Computed values

Task: estimate the r2SCAN result for the neutral tantalum vacancy in TaPt9In2 (space group P4/mmm) (μ_Ta at the Ta-rich limit).
Answer: formation energy before relaxation 4.02 eV and change in net magnetic moment 0.0 μ_B